DFT results

- 2H-gold: r²SCAN ratio of absorption cross-section to particle volume for a small sphere suspended in water at wavelengths of 400 to 700 nm 31 μm²/μm³, ratio of absorption cross-section to particle volume for a small sphere suspended in water at wavelengths of 700 to 1350 nm 0.89 μm²/μm³
- SrNiAsH in P4/nmm, No. 129: r²SCAN ratio of absorption cross-section to particle volume for a small sphere suspended in water at wavelengths of 400 to 700 nm 19 μm²/μm³, ratio of absorption cross-section to particle volume for a small sphere suspended in water at wavelengths of 700 to 1350 nm 13 μm²/μm³
- Ba2Ni2Ga3 in C2/m, No. 12: r²SCAN ratio of absorption cross-section to particle volume for a small sphere suspended in water at wavelengths of 400 to 700 nm 20 μm²/μm³, ratio of absorption cross-section to particle volume for a small sphere suspended in water at wavelengths of 700 to 1350 nm 6.9 μm²/μm³
- Sr2AgAu6Ga in C2/m, No. 12: r²SCAN ratio of absorption cross-section to particle volume for a small sphere suspended in water at wavelengths of 400 to 700 nm 28 μm²/μm³, ratio of absorption cross-section to particle volume for a small sphere suspended in water at wavelengths of 700 to 1350 nm 5.5 μm²/μm³
- Rh2InGa2 in P4/mbm, No. 127: r²SCAN ratio of absorption cross-section to particle volume for a small sphere suspended in water at wavelengths of 400 to 700 nm 15 μm²/μm³, ratio of absorption cross-section to particle volume for a small sphere suspended in water at wavelengths of 700 to 1350 nm 5.9 μm²/μm³
- Zr4IrPd in Cmmm, No. 65: r²SCAN ratio of absorption cross-section to particle volume for a small sphere suspended in water at wavelengths of 400 to 700 nm 14 μm²/μm³, ratio of absorption cross-section to particle volume for a small sphere suspended in water at wavelengths of 700 to 1350 nm 4.0 μm²/μm³
- YNi8In3 in R3m, No. 160: r²SCAN ratio of absorption cross-section to particle volume for a small sphere suspended in water at wavelengths of 400 to 700 nm 20 μm²/μm³, ratio of absorption cross-section to particle volume for a small sphere suspended in water at wavelengths of 700 to 1350 nm 4.0 μm²/μm³
- Nb3IrN in Cmcm, No. 63: r²SCAN ratio of absorption cross-section to particle volume for a small sphere suspended in water at wavelengths of 400 to 700 nm 11 μm²/μm³, ratio of absorption cross-section to particle volume for a small sphere suspended in water at wavelengths of 700 to 1350 nm 3.9 μm²/μm³
- cubic Laves phase LuCo2: r²SCAN ratio of absorption cross-section to particle volume for a small sphere suspended in water at wavelengths of 400 to 700 nm 15 μm²/μm³, ratio of absorption cross-section to particle volume for a small sphere suspended in water at wavelengths of 700 to 1350 nm 3.7 μm²/μm³
- MgCu2As2 in I4/mmm, No. 139: r²SCAN ratio of absorption cross-section to particle volume for a small sphere suspended in water at wavelengths of 400 to 700 nm 16 μm²/μm³, ratio of absorption cross-section to particle volume for a small sphere suspended in water at wavelengths of 700 to 1350 nm 7.8 μm²/μm³
- Pt3AuO6 in Cmmm, No. 65: r²SCAN ratio of absorption cross-section to particle volume for a small sphere suspended in water at wavelengths of 400 to 700 nm 11 μm²/μm³, ratio of absorption cross-section to particle volume for a small sphere suspended in water at wavelengths of 700 to 1350 nm 2.7 μm²/μm³
- CaIrZnGa in C2/m, No. 12: r²SCAN ratio of absorption cross-section to particle volume for a small sphere suspended in water at wavelengths of 400 to 700 nm 17 μm²/μm³, ratio of absorption cross-section to particle volume for a small sphere suspended in water at wavelengths of 700 to 1350 nm 5.7 μm²/μm³
- ZrNi6In in P4/mmm, No. 123: r²SCAN ratio of absorption cross-section to particle volume for a small sphere suspended in water at wavelengths of 400 to 700 nm 15 μm²/μm³, ratio of absorption cross-section to particle volume for a small sphere suspended in water at wavelengths of 700 to 1350 nm 2.8 μm²/μm³
- MgHf3Pd12 in P4/mmm: r²SCAN ratio of absorption cross-section to particle volume for a small sphere suspended in water at wavelengths of 400 to 700 nm 8.0 μm²/μm³, ratio of absorption cross-section to particle volume for a small sphere suspended in water at wavelengths of 700 to 1350 nm 2.7 μm²/μm³
- Pd8SnBi2 in Immm, No. 71: r²SCAN ratio of absorption cross-section to particle volume for a small sphere suspended in water at wavelengths of 400 to 700 nm 20 μm²/μm³, ratio of absorption cross-section to particle volume for a small sphere suspended in water at wavelengths of 700 to 1350 nm 4.8 μm²/μm³
- CrMnGaC in P63mc, No. 186: r²SCAN ratio of absorption cross-section to particle volume for a small sphere suspended in water at wavelengths of 400 to 700 nm 13 μm²/μm³, ratio of absorption cross-section to particle volume for a small sphere suspended in water at wavelengths of 700 to 1350 nm 4.2 μm²/μm³
- HfNbGeC in P-3m1, No. 164: r²SCAN ratio of absorption cross-section to particle volume for a small sphere suspended in water at wavelengths of 400 to 700 nm 13 μm²/μm³, ratio of absorption cross-section to particle volume for a small sphere suspended in water at wavelengths of 700 to 1350 nm 5.8 μm²/μm³
- Ba3Pd2Al9 in Immm, No. 71: r²SCAN ratio of absorption cross-section to particle volume for a small sphere suspended in water at wavelengths of 400 to 700 nm 16 μm²/μm³, ratio of absorption cross-section to particle volume for a small sphere suspended in water at wavelengths of 700 to 1350 nm 5.6 μm²/μm³
- NiRhO4 in I41md, No. 109: r2SCAN+U ratio of absorption cross-section to particle volume for a small sphere suspended in water at wavelengths of 400 to 700 nm 25 μm²/μm³, ratio of absorption cross-section to particle volume for a small sphere suspended in water at wavelengths of 700 to 1350 nm 10 μm²/μm³
- HfRu2RhB in P4/mmm, No. 123: r²SCAN ratio of absorption cross-section to particle volume for a small sphere suspended in water at wavelengths of 400 to 700 nm 6.4 μm²/μm³, ratio of absorption cross-section to particle volume for a small sphere suspended in water at wavelengths of 700 to 1350 nm 5.0 μm²/μm³
- Sm2Pt3Ge5 in Ibam: r²SCAN ratio of absorption cross-section to particle volume for a small sphere suspended in water at wavelengths of 400 to 700 nm 14 μm²/μm³, ratio of absorption cross-section to particle volume for a small sphere suspended in water at wavelengths of 700 to 1350 nm 5.1 μm²/μm³
- Mg2IrAl3 in P63/mmc: r²SCAN ratio of absorption cross-section to particle volume for a small sphere suspended in water at wavelengths of 400 to 700 nm 13 μm²/μm³, ratio of absorption cross-section to particle volume for a small sphere suspended in water at wavelengths of 700 to 1350 nm 6.5 μm²/μm³
- NiCu3 in Cmmm, No. 65: r²SCAN ratio of absorption cross-section to particle volume for a small sphere suspended in water at wavelengths of 400 to 700 nm 19 μm²/μm³, ratio of absorption cross-section to particle volume for a small sphere suspended in water at wavelengths of 700 to 1350 nm 3.7 μm²/μm³
- Ba2Ru2Ga5 in P4/mmm: r²SCAN ratio of absorption cross-section to particle volume for a small sphere suspended in water at wavelengths of 400 to 700 nm 12 μm²/μm³, ratio of absorption cross-section to particle volume for a small sphere suspended in water at wavelengths of 700 to 1350 nm 6.1 μm²/μm³
- Ca2MgZn7 in P-4m2, No. 115: r²SCAN ratio of absorption cross-section to particle volume for a small sphere suspended in water at wavelengths of 400 to 700 nm 24 μm²/μm³, ratio of absorption cross-section to particle volume for a small sphere suspended in water at wavelengths of 700 to 1350 nm 2.8 μm²/μm³
- BaCu2BSe4 in I-42m, No. 121: r²SCAN ratio of absorption cross-section to particle volume for a small sphere suspended in water at wavelengths of 400 to 700 nm 4.0 μm²/μm³, ratio of absorption cross-section to particle volume for a small sphere suspended in water at wavelengths of 700 to 1350 nm 11 μm²/μm³
- PdAuSn4 in P4/mmm, No. 123: r²SCAN ratio of absorption cross-section to particle volume for a small sphere suspended in water at wavelengths of 400 to 700 nm 16 μm²/μm³, ratio of absorption cross-section to particle volume for a small sphere suspended in water at wavelengths of 700 to 1350 nm 3.2 μm²/μm³
- SrRhZnGa in R3m: r²SCAN ratio of absorption cross-section to particle volume for a small sphere suspended in water at wavelengths of 400 to 700 nm 27 μm²/μm³, ratio of absorption cross-section to particle volume for a small sphere suspended in water at wavelengths of 700 to 1350 nm 5.6 μm²/μm³
- ScZrPdAu in F-43m: r²SCAN ratio of absorption cross-section to particle volume for a small sphere suspended in water at wavelengths of 400 to 700 nm 27 μm²/μm³, ratio of absorption cross-section to particle volume for a small sphere suspended in water at wavelengths of 700 to 1350 nm 7.0 μm²/μm³
- BaPd3Al5 in Cmcm, No. 63: r²SCAN ratio of absorption cross-section to particle volume for a small sphere suspended in water at wavelengths of 400 to 700 nm 26 μm²/μm³, ratio of absorption cross-section to particle volume for a small sphere suspended in water at wavelengths of 700 to 1350 nm 4.2 μm²/μm³
- Li8Pb3 in R-3m, No. 166: r²SCAN ratio of absorption cross-section to particle volume for a small sphere suspended in water at wavelengths of 400 to 700 nm 14 μm²/μm³, ratio of absorption cross-section to particle volume for a small sphere suspended in water at wavelengths of 700 to 1350 nm 11 μm²/μm³
- Y2Cu3Ga4Al in P-4m2, No. 115: r²SCAN ratio of absorption cross-section to particle volume for a small sphere suspended in water at wavelengths of 400 to 700 nm 17 μm²/μm³, ratio of absorption cross-section to particle volume for a small sphere suspended in water at wavelengths of 700 to 1350 nm 7.0 μm²/μm³